Simulation summary

| compound | symmetry | case | theory | result |
|---|---|---|---|---|
| CdCsSe3Y | #63 | Cd-on-Y antisite defect, in the growth that favours it most | r2SCAN+rVV10 with HSE06 band edges | formation energy at the VBM for charge state +1 0.80 eV; formation energy at the VBM for charge state 0 0.86 eV; formation energy at the VBM for charge state -1 1.67 eV |
| CuGa3Sc2 | #156 | - | DFT-PBEsol | bulk elastic modulus 96 GPa |
| NaAu3O4 | C2/m | - | hybrid DFT (HSE06) | theoretical band gap 0.98 eV |
| O1-NiO2 | P-3m1 | Al on Ni's site | the study of a defect in HSE06 (with r2SCAN+rVV10's lattice and size correction) | EA − E_VBM of the defect (HSE06) 0.58 eV; HSE06 ionization energy of the deepest defect level, measured from the nearer band edge 0.58 eV |
| CuGeNi2O6 | #146 | - | hybrid DFT (HSE06) | size of the largest magnetic moment inside any nickel atomic sphere 1.60 Bohr magnetons; size of the largest magnetic moment inside any copper atomic sphere 1.03 Bohr magnetons; size of the largest magnetic moment inside any oxygen atomic sphere 0.19 Bohr magnetons |
| Br6Ni2Zn | #162 | on the lattice of CdNi2Br6 | rVV10 | magnetic moment per atom 0.44 Bohr magnetons per atom |
| Co2Ge3Te | #14 | - | DFT (r2SCAN) | largest atomic magnetic moment 0.88 Bohr magnetons; magnetization 0.11 T; magnitude of the spin polarization at the Fermi level 46 %; energy gain of the FM state over the most stable alternative spin configuration 7 meV per magnetic atom |
| CsBeP | P-6m2 | - | DFT-PBEsol | bulk elastic modulus 45 GPa |
| Ge7Sn (100) surface | #215 | terminated by a half layer of Ge over 2 Ge and SnGe | DFT (r2SCAN) | isotropic part of the surface stress tensor (positive for tension) 1.1 N/m |
| AlAuCa | #11 | - | DFT (r2SCAN) | Fermi-level DOS projected onto Ca 3d orbitals (per eV per Ca atom) 0.44; Fermi-level DOS projected onto Au 5d orbitals (per eV per Au atom) 0.080; Fermi-level DOS projected onto Al 3p orbitals (per eV per Al atom) 0.59 |
| La8Sb5As | I-4 | - | r2SCAN+rVV10 | electric field gradient (EFG) Vzz at arsenic nuclei 7.06 ×10²¹ V/m²; As quadrupolar asymmetry parameter ηQ 0.00; absolute value of the nuclear quadrupole coupling constant of arsenic 53.1 MHz; highest pure quadrupole resonance frequency of arsenic 26.6 MHz |
| Br6GeK2Pb | #146 | - | r2SCAN+rVV10 shifted to the HSE06 gap | long-wavelength refractive index 2.14; electronic contribution to the dielectric constant 4.57; refractive index n (λ = 589 nm) 2.35; birefringence in the long-wavelength limit 0.021; Δn(589 nm) 0.036; direct absorption onset at α = 1 μm⁻¹ 2.41 eV |
| Ge2In3Y3Zn | #189 | - | DFT (r2SCAN) | product of resistivity and electron mean free path along the least favourable axis 30.9 ×10⁻¹⁶ Ω m² |
| Cd2HgS2Se | #36 | La-on-Hg substitution, in the growth that favours it most | r2SCAN+rVV10 with HSE06 band edges | formation energy at the VBM for charge state +1 0.06 eV; formation energy at the VBM for charge state 0 1.44 eV; formation energy at the VBM for charge state -1 3.45 eV |
| Si12AsN15 | P3 | - | hybrid DFT (HSE06) | V/N 10.8 Å3/atom |
| AlMnPtTi | #216 | at 300 K | DFT (r2SCAN) | third-order anharmonic force in classically sampled thermal configurations as a percent of the harmonic force 10; % of heat-carrying phonon scattering from 4ph processes 2; percentage contribution of tunneling to thermal conductivity 0.00 |
| Ba2LaNbO6 | #148 | - | DFT (r2SCAN) | upper limit of the phonon spectrum 765 1/cm; DOS-weighted average phonon frequency ωav 257 1/cm; ΘD from the first moment of the phonon DOS 493 K; largest gap in the phonon spectrum 154 1/cm; zero-point energy (ZPE) 47.8 meV per atom; heat capacity per unit mass at constant volume and 298 K 0.353 J g⁻¹ K⁻¹ |
| Sr2HfO4 | Pbam | - | DFT (r2SCAN) | number of electrons in occupied 5d states per Hf atom 1.7; centre of gravity of the occupied Hf 5d states with respect to the top of the valence band -2.48 eV; number of electrons in occupied 2p states per O atom 5.2; centre of gravity of the occupied O 2p states with respect to the top of the valence band -1.49 eV |
| LaAgO3 | Ama2 | - | DFT-PBEsol | bulk elastic modulus 111 GPa |
| N6Zn | #5 | - | hybrid DFT (HSE06) | theoretical maximum gap around the Fermi energy 5.259 eV; theoretical ε(lowest unoccupied) − ε(highest occupied) 5.259 eV |
| C12H8Br2N4Ni | #58 | - | r2SCAN+rVV10 | hydrostatic pressure coefficient of the energy gap -214 meV/GPa; theoretical ∂Eg/∂(ln V) 2.52 eV; theoretical direct-gap volume deformation potential aV 1.80 eV; relative change in magnetic moment per unit volumetric strain, (dM/M)/(dV/V) 0.01; incompressibility K 11.8 GPa |
| Cl6K2V | #58 | - | hybrid DFT (HSE06) | size of the largest magnetic moment inside any vanadium atomic sphere 0.94 Bohr magnetons |
| NaMg4As3 | P4/mmm | - | DFT (r2SCAN) | crystallographic density Dx 2.94 g/cm³; energy relative to competing phases 99 meV per atom; E_coh per atom 2.76 eV/atom |
| EuFr2H4 | #139 | - | r2SCAN+rVV10 | density of states effective mass for electrons 2.3 m0; NC (300 K) 8.7e+19 per cm³; E(next same-spin CB) − E(lowest CB) 0.00 eV; mdh* 23 m0; VB effective density of states at room temperature 2.8e+21 per cm³; E(VB) − E(VB−1) in the spin channel of the valence-band maximum 0.00 eV |